Computed values

Crystal & Symmetry & Functional & Result \\
\hline
RbCoInCl6 & C2 & r²SCAN+U+rVV10 & magnetic polarization J 0.13 T \\
HfFe6Ga6 & Immm & r²SCAN & magnetic polarization J 0.90 T; spin polarization of the density of states at the Fermi level 42 % \\
Cs2UNb3O12 & R-3m & r²SCAN & magnetic polarization J 0.023 T; spin polarization of the density of states at the Fermi level -32 % \\
RbNiRhF6 & P312 & r²SCAN+U & magnetic polarization J 0.16 T \\
Y$_{3}$Ni$_{7}$Pd$_{2}$ & R$\bar{3}$m & r²SCAN & magnetic polarization J 0.094 T; spin polarization of the density of states at the Fermi level -36 % \\
SrRhO$_{3}$ & Cmcm & r²SCAN & magnetic polarization J 0.19 T; spin polarization of the density of states at the Fermi level -100 % \\
Li4BaCu3F12 & Im-3 & r²SCAN & magnetic polarization J 0.16 T \\
Cs$_{2}$AgU$_{3}$Se$_{8}$ & Cm & r²SCAN+rVV10 & magnetic polarization J 0.025 T; spin polarization of the density of states at the Fermi level 86 % \\
Ni$_{4}$Cu$_{5}$ & I4/mmm & r²SCAN & magnetic polarization J 0.20 T; spin polarization of the density of states at the Fermi level -60 % \\
CoInCr$_{4}$Se$_{8}$ & F$\bar{4}$3m & r²SCAN & magnetic polarization J 0.38 T \\
FeRh4CuGa2 & P4/mmm & r²SCAN & magnetic polarization J 0.54 T; spin polarization of the density of states at the Fermi level -23 % \\
Gd$_{4}$PtSi$_{3}$ & Pm & r²SCAN & magnetic polarization J 1.92 T; spin polarization of the density of states at the Fermi level 19 % \\
Rb2TlNpBr6 & P21/c & r²SCAN+rVV10 & magnetic polarization J 0.12 T \\
Rb3AcU2Te6 & C2/m & r²SCAN+rVV10 & magnetic polarization J 0.14 T \\
C$_{13}$H$_{9}$CoN$_{5}$O$_{5}$ & C2/c & r²SCAN+rVV10 & magnetic polarization J 0.11 T \\
Ca$_{3}$Ag(CO$_{3}$)$_{4}$ & C2 & r²SCAN & magnetic polarization J 0.046 T; spin polarization of the density of states at the Fermi level -100 % \\